Calculated properties

According to rev-vdW-DF2, Cu₂VS₄ [No. 111] has a cell volume V of 144.8 Å³ and a number of atoms in the cell of 7. At the revPBE level, zinc-blende CdSe [F-43m] shows a volume of the unit cell of 243.6 Å³ and a number of formula units Z of 4. At the PBEsol level, Ni₅Ag [No. 123] shows a cell volume of 68.70 Å³ and a number of formula units Z of 1. At the AM05 level, BaAs₂B₂O₇ [No. 155] shows a unit cell volume (hexagonal axes, 36 atoms) of 465.7 Å³. At the PBE+D3 level, rock-salt AgCl [Fm-3m] shows a volume of the conventional unit cell of 168.8 Å³ and a number of formula units Z of 4. According to MACE-MPA-0 (machine-learned potential), NbTi3N4 [Cmmm] has a conventional cell volume of 157.9 Å³ and a number of atoms in the cell of 16. According to r²SCAN+SOC, Pd₃Au [No. 65] has a unit cell volume (Z = 2) of 124.1 Å³ and a volume per atom of 15.52 Å³. At the PBEsol level, Sc₄Se₃S [No. 65] shows a unit cell volume of 304.5 Å³ and a number of formula units Z of 2. At the r²SCAN0 level, 3C-SiC [No. 216] shows a cell volume V of 81.60 Å³ and a number of atoms in the cell of 8. According to rev-vdW-DF2, SiMoN2Br4 [Amm2] has a unit cell volume of 495.4 Å³, a number of formula units Z of 2 and a volume per atom of 30.96 Å³. According to PBEsol, RbBaSbCl6 [P312] has a unit cell volume of 329.6 Å³ and a number of atoms in the cell of 9. According to r2SCAN, CoPdGe [No. 62] has a unit cell volume of 160.3 Å³, a number of atoms in the cell of 12 and a volume per atom of 13.36 Å³. According to MACE-MPA-0 (machine-learned potential), MgCuZn [Imma] has a unit cell volume (Z = 4) of 184.8 Å³ and a volume per atom of 15.40 Å³. At the r²SCAN+U level, LiMgVF7 [C2] shows a unit cell volume of 486.0 Å³ and a number of formula units Z of 4. According to r²SCAN+rVV10, BiScTe₃ [No. 129] has a unit cell volume of 298.3 Å³, a number of atoms in the cell of 10 and a volume per atom of 29.83 Å³. At the PET-OMat-S (machine-learned potential) level, AlB₄N₅ [No. 44] shows a volume of the unit cell of 135.8 Å³, a number of formula units Z of 2 and a volume per atom of 6.791 Å³.